First-principles data

Task: estimate the the study of a defect (r2SCAN, against HSE06's band edges) result for interstitial Fe in Mg2Si (Fm-3m).
Answer: defect formation energy for a midgap Fermi level, minimized over the allowed atomic chemical potentials 1.57 eV and ΔE_f of the interstitial (E_F at mid-gap, μ of the pure element) 1.48 eV

Q: What does the study of a defect (r2SCAN, against HSE06's band edges) give for a Ni interstitial defect in β-zinc diphosphide?
A: The defect formation energy for a midgap Fermi level, minimized over the allowed atomic chemical potentials is 1.54 eV and the ΔE_f of the interstitial (E_F at mid-gap, μ of the pure element) is 0.95 eV.

Q: What does the study of a defect (r2SCAN, against HSE06's band edges) give for a P interstitial defect in brookite (titanium dioxide)?
A: The defect formation energy for a midgap Fermi level, minimized over the allowed atomic chemical potentials is -4.09 eV.

Q: What does the study of a defect (r2SCAN+rVV10, against HSE06's band edges) give for an Ag interstitial defect in In₂SbAs (P4̄m2)?
A: The defect formation energy for a midgap Fermi level, minimized over the allowed atomic chemical potentials is 0.78 eV and the ΔE_f of the interstitial (E_F at mid-gap, μ of the pure element) is 0.78 eV.

Q: What does the study of a defect (r2SCAN+rVV10, against HSE06's band edges) give for interstitial H in HgBe4Te5 (P-4m2)?
A: The defect formation energy for a midgap Fermi level, minimized over the allowed atomic chemical potentials is 1.10 eV.

Q: What does the study of a defect (r2SCAN, against HSE06's band edges) give for Cr on Al's site in AlN (Fm-3m)?
A: The defect formation energy for a midgap Fermi level, minimized over the allowed atomic chemical potentials is 0.19 eV.

Task: estimate the the study of a defect (r2SCAN, against HSE06's band edges) result for substitutional Ga on the Si site in Be₂Al₅Si₂As₉ (C2).
Answer: defect formation energy for a midgap Fermi level, minimized over the allowed atomic chemical potentials -1.11 eV

Q: What does the study of a defect (r2SCAN, against HSE06's band edges) give for interstitial O in Cd2GeSiP4 (I-4)?
A: The defect formation energy for a midgap Fermi level, minimized over the allowed atomic chemical potentials is 2.01 eV and the ΔE_f of the interstitial (E_F at mid-gap, μ of the pure element) is -2.25 eV.